With HSE06, we obtain for CuGaS₃Zn [I4̄2d] a cell volume V of 925.0 Å³ and a number of formula units Z of 8. Calculations on Ba₄ClSbTe₂ [I4/mmm] with r2SCAN yield a unit cell volume of 681.3 Å³ and a number of atoms in the cell of 16. With GAM, we obtain for Ta₂V₃ [Fmmm] a unit-cell volume (Z = 4) of 311.7 Å³. With GFN1-xTB (tight binding), we obtain for IrCu6 [P-1] a unit cell volume of 98.52 Å³ and a number of formula units Z of 1. With r2SCAN+U, we obtain for FeLiO₆Pu [P4₂nm] a volume of the conventional unit cell (Z = 2) of 205.7 Å³. With GFN1-xTB (tight binding), we obtain for Si₃Sn [P3m1] a cell volume of 96.48 Å³ and a number of formula units Z of 1. Calculations on Bi₂Ge₂Se₅ [P3̄m1] with r2SCAN+rVV10 yield a unit cell volume (Z = 1) of 233.3 Å³. Calculations on Nb2MoSi6 [C222] with PBEsol yield a volume of the unit cell (18 atoms) of 251.8 Å³. With PET-OMat-S (machine-learned potential), we obtain for Ge₄MnNi [P4/mmm] a cell volume (Z = 1) of 92.01 Å³. Calculations on Sr4MgZnSb4 [Cm] with PET-MAD-S 1.6+D3(BJ) (machine-learned potential) yield a conventional cell volume (20 atoms) of 645.3 Å³ and a volume per atom of 32.27 Å³. With PET-OMat-S (machine-learned potential), we obtain for CGe₅Si₆ [P1] a conventional cell volume (Z = 1) of 234.2 Å³. Calculations on HfSeS [P3m1] with PET-OMAD-S+D3(BJ) (machine-learned potential) yield a unit cell volume of 129.9 Å³ and a number of formula units Z of 2. With r2SCAN, we obtain for anhydrous sodium sulfate-V a unit cell volume of 698.9 Å³ and a number of atoms in the cell of 56. Calculations on PdSc₅ [C2/m] with PBEsol yield a unit cell volume (12 atoms) of 258.0 Å³ and a volume per atom of 21.50 Å³. With r2SCAN+U, we obtain for CaCrLaO₄ [Cmc2₁] a volume of the conventional unit cell (Z = 4) of 357.6 Å³. With PBE, we obtain for natisite-type lithium titanium silicate a volume of the unit cell (18 atoms) of 187.7 Å³ and a volume per atom of 10.43 Å³. Calculations on zirconium orthosilicate [Fmmm] with PBEsol yield a volume of the unit cell (Z = 8) of 1146 Å³. Calculations on CoIr₂Si₃Ti₃ [P3m1] with r2SCAN yield a unit cell volume (9 atoms) of 144.4 Å³. With PBEsol, we obtain for Ag2HgGeTe3S [Cm] a unit cell volume (Z = 2) of 458.3 Å³. Calculations on Cd7S5SeTe [R3m] with r2SCAN yield a unit cell volume (hexagonal axes) of 1146 Å³ and a number of atoms in the cell of 42. With PBE, we obtain for AgCl₆Cs₂Ir [Fm3̄m] a conventional cell volume (Z = 4) of 1106 Å³. Calculations on In3GaAlAs3Sb2 [Cm] with r2SCAN yield a unit cell volume of 1148 Å³ and a number of formula units Z of 4. With r2SCAN+rVV10, we obtain for SbSiTe4 [P-1] a cell volume of 1628 Å³ and a number of formula units Z of 8. With r2SCAN, we obtain for Ni3PdAu3In2 [Cm] a unit cell volume of 276.8 Å³ and a number of formula units Z of 2. Calculations on AuCuSe₄ [P2₁/m] with r2SCAN yield a unit cell volume (Z = 2) of 271.2 Å³. Calculations on In₂NPSr₄ [Amm2] with MACE-MPA-0 (machine-learned potential) yield a volume of the unit cell (16 atoms) of 480.8 Å³ and a volume per atom of 30.05 Å³. With SevenNet-0 (machine-learned potential), we obtain for CaHf₂O₆Pb [Amm2] a unit-cell volume of 278.3 Å³ and a number of atoms in the cell of 20. With PBEsol, we obtain for CuRu [Amm2] a unit cell volume (12 atoms) of 149.6 Å³. With HSE06, we obtain for lanthanum nickel borocarbide [I4/mmm] a unit cell volume of 138.1 Å³, a number of atoms in the cell of 12 and a volume per atom of 11.51 Å³. With optB88-vdW, we obtain for Zr3IrGa5 [P-62m] a volume of the conventional unit cell of 160.0 Å³, a number of formula units Z of 1 and a volume per atom of 17.77 Å³. With r2SCAN, we obtain for AlO₁₂P₄Tl [C2/m] a volume of the unit cell (Z = 4) of 1033 Å³ and a volume per atom of 14.35 Å³. With PBEsol, we obtain for Ca₄HgSe₅ [R3̄m] a unit cell volume (hexagonal axes, Z = 3) of 749.8 Å³.